Formula	Space group	Method	Remark	Net moment [μB/formula unit]
Cu15Co	No. 187	HSE12s	doubtful; another spin order may be lower	2.06